* Al3 Hf2 Pd1 (R$\bar{3}$m): DFT-r2SCAN unit cell volume (hexagonal axes, Z = 3) 304.2 Å³, volume per atom 16.90 Å³
* Al1 Mo1 Nb2 W2 (C2/m): DFT-r2SCAN volume of the conventional unit cell (24 atoms) 392.0 Å³
* Ca2 Cl2 Te5 Y4 (R$\bar{3}$m): r2SCAN+rVV10 unit-cell volume (hexagonal axes) 1115 Å³, number of atoms in the cell 39
* Ge5STe4 (I4/mmm): DFT-PBE conventional cell volume (20 atoms) 519.0 Å³